crystal; symmetry; system; functional; remark; result
IrSc₂O₆; P4₂/mnm; -; r2SCAN; -; "share of the positive part of the expansion at 300 K that modes with a negative Grüneisen parameter cancel, by r2SCAN 15 %; mean linear thermal expansion at 300 K in the full quasi-harmonic approximation by r2SCAN 4.4 10⁻⁶/K"
orthorhombic nickel monosilicide; Pnma; dilute solid solution of indium; r2SCAN; it replaces Si; "heat of solution at saturation 0.93 eV; change of volume 8.4 Å³ per solute atom"
amorphous SnInHfZnOx (Sn:In:Hf:Zn = 51:23:17:9); -; -; r²SCAN+rVV10; a learned potential made the glass; density 7.04 g/cm³
salesite (copper(II) hydroxide iodate); -; at T = 300 K; r²SCAN+rVV10; -; "median free path (heat carriers) 15 nm; median speed (heat carriers) 2.0 km/s; median lifetime (heat carriers) 7.1 ps"